Computed values

zinc-blende GaN (F-43m) by PBEsol => volume of the conventional unit cell (Z = 4) 92.35 Å³
Fe17La2 (#166) by MACE-MPA-0 (machine-learned potential) => cell volume (hexagonal axes) 812.8 Å³, number of atoms in the cell 57, volume per atom 14.26 Å³
K3LuNb2O8 (P-3m1) by PBEsol => unit cell volume (Z = 1) 238.1 Å³
AlGa3Ni3 (#230) by r²SCAN => cell volume V (112 atoms) 1452 Å³
SrMg2Sb2 (C2/m) by PBEsol => unit cell volume (10 atoms) 297.0 Å³
CsHgMoCl6 (P312) by r²SCAN+U+rVV10 => volume of the unit cell 297.0 Å³, number of atoms in the cell 9, volume per atom 33.00 Å³
Ti5Cu2O12 (#14) by r²SCAN+U => cell volume V (38 atoms) 393.3 Å³
AlWNb2 (#225) by rev-vdW-DF2 => volume of the conventional unit cell (Z = 4) 269.2 Å³
ThFe4Al8 (I4/mmm) by MACE-MPA-0 (machine-learned potential) => volume of the unit cell 390.4 Å³, number of atoms in the cell 26, volume per atom 15.02 Å³
Sn2AlTi5 (#140) by PET-OMat-S (machine-learned potential) => cell volume V (32 atoms) 580.4 Å³
Rh2TaSr (#123) by r²SCAN => volume of the unit cell (Z = 1) 77.96 Å³, volume per atom 19.49 Å³
Ti4TaMo3C6 (P1) by PBEsol => volume of the conventional unit cell (Z = 1) 159.3 Å³, volume per atom 11.38 Å³
C6H6N2O5 (#14) by HSE06+D3 => volume of the conventional unit cell (Z = 4) 762.3 Å³
ThGe (#62) by r²SCAN => unit-cell volume (8 atoms) 206.8 Å³
Ga2NAs (#160) by r²SCAN => cell volume V (hexagonal axes) 201.3 Å³, number of atoms in the cell 12, volume per atom 16.78 Å³
PdNiGe2 (Pmc21) by PBEsol => cell volume V (Z = 2) 115.5 Å³, volume per atom 14.44 Å³
ZrSc4Mg (#123) by vdW-DF2 => cell volume (Z = 1) 146.5 Å³, volume per atom 24.41 Å³
In2RuNiLa (#129) by PET-OMat-S (machine-learned potential) => unit-cell volume (Z = 2) 218.0 Å³
Cs4Si2AsP3 (#8) by r²SCANh => cell volume V 679.3 Å³, number of formula units Z 2
ZnHg2MgTe4 (#25) by HSE06 => unit-cell volume 266.1 Å³, number of formula units Z 1
NiPt2Zn8 (Immm) by r²SCAN => unit-cell volume 309.1 Å³, number of formula units Z 2
Bi3K3Te2SSe3 (#8) by rMS-RPBEl => volume of the conventional unit cell 809.3 Å³, number of formula units Z 2
BeNiSi (#62) by r²SCAN => volume of the conventional unit cell (12 atoms) 121.4 Å³
Ge2S3 (#166) by rev-vdW-DF2 => cell volume V (hexagonal axes) 294.3 Å³, number of formula units Z 3, volume per atom 19.62 Å³
VNbNaScO7 (#1) by HSE06 => conventional cell volume 153.5 Å³, number of atoms in the cell 11
TiTh4N5 (#59) by r²SCAN => unit cell volume 316.8 Å³, number of formula units Z 2
AlSc3N4 (#166) by PET-MAD-S 1.6 (machine-learned potential) => volume of the unit cell (hexagonal axes) 252.1 Å³, number of formula units Z 3, volume per atom 10.51 Å³
C15 Mg2La (#227) by r²SCAN => unit cell volume 679.4 Å³, number of formula units Z 8
Al2NAs (#156) by PET-OMAD-S (machine-learned potential) => unit cell volume 63.78 Å³, number of atoms in the cell 4
Ba2Sc2O5 (P4/mmm) by HSE06 => volume of the conventional unit cell 141.0 Å³, number of atoms in the cell 9
UCaNaBr6 (#163) by r²SCAN+U => unit cell volume 619.6 Å³, number of atoms in the cell 18
Ti3ZrS7Se (#156) by rVV10 => volume of the unit cell 250.1 Å³, number of formula units Z 1